DFT results

LiSrTlSn (space group R3m) by HSE06 -> calculated band gap 0.0 eV
PbGe3Te4 (space group R3m), at 1 GPa by PBEsol0 -> calculated band gap 1.7 eV